First-principles data

formula	space group	system	functional	result
Pd5Au2Cu	I4/mmm	silver incorporated on the palladium sublattice (AgPd) (next to 4 Au and 8 Pd), on 1 of 20 sublattice sites	r²SCAN	ΔE_sub -0.02 eV
Cr3B7O13I	F-43c	at 600 K	r2SCAN+U	cubic-to-harmonic force ratio in percent at classical thermal displacements 14; 4ph percentage of the scattering rate of heat-carrying modes 11; wave-like tunneling share of κL in percent 40
(NH4)2Zn5(HPO3)6·4H2O	P-1	-	r2SCAN+rVV10	N-site Vzz 0.38 ×10²¹ V/m²; (Vxx − Vyy)/Vzz at the N site 0.71; magnitude of CQ(N) 0.189 MHz; highest ν_NQR(N) 0.175 MHz
wurtzite aluminum nitride	-	complex formed by beryllium incorporated on the aluminum sublattice and germanium incorporated on the aluminum sublattice (BeAl–GeAl)	HSE06	total magnetic moment in charge state +1 1 Bohr magnetons; total magnetic moment in charge state 0 0 Bohr magnetons; total magnetic moment in charge state -2 0 Bohr magnetons